## NbRu2Al (space group P4/mmm)
r2SCAN meta-GGA results
conventional cell volume (4 atoms): 58.36 Å³
volume per atom: 14.59 Å³